First-principles data

## monoclinic La3AgMn4O12 in P2
r²SCAN+U results
magnetic moment: 14.0 μB per formula unit

## cubic Co2MnSn in Fm-3m
r²SCAN+SOC results
total spin moment: 5.21 μB per formula unit

## orthorhombic RaAg2Tl in Cmcm
r²SCAN results
net moment per formula unit: 0.00 μB

## tetragonal CoNi8 in I4/mmm
optB86b-vdW results
total magnetic moment per formula unit: 6.65 μB

## triclinic Ce2U5O13 in P1
r²SCAN+U results
total spin moment per formula unit: 12.0 μB

## tetragonal Zn2AlP5 in I-4
LAK results
net moment m per formula unit: 0.00 Bohr magnetons

## tetragonal Zr2MnAl in P4/mmm
r²SCAN results
magnetic moment: 0.00 μB/formula unit

## Ta2SiCS4 in P-3m1
r²SCAN+rVV10 results
total spin moment per formula unit: 0.00 μB